DFT results

r2SCAN+SOC predicts that Mo$_2$ZrCN$_2$ (P3m1, trigonal) has a volume of the conventional unit cell (Z = 1) of 65.35 Å³.